* monolayer BiOI on Cu(110): r²SCAN+rVV10 rigid work of separation 0.637 J m⁻², sheet-to-surface distance 2.483 Å, work function Φ of the contact 4.438 eV
* tetragonal AuTi$_{2}$HfN (P4/mmm): r²SCAN d ln μ/d ln V of the magnetic moment μ 1.38, bulk modulus 189 GPa
* iron scandium vanadium oxide (FeSc$_2$VO$_6$) (P1): r²SCAN+U heat of formation -3.0 eV/atom
* Mg$_2$TeS (R3m), electrons in the conduction band: r²SCAN+SOC maximum power factor per unit relaxation time (PF/τ) at 300 K 2.1 ×10¹⁰ W/(m K² s), maximum power factor per unit relaxation time (PF/τ) at 600 K 8.7 ×10¹⁰ W/(m K² s), maximum power factor per unit relaxation time (PF/τ) at 900 K 22 ×10¹⁰ W/(m K² s)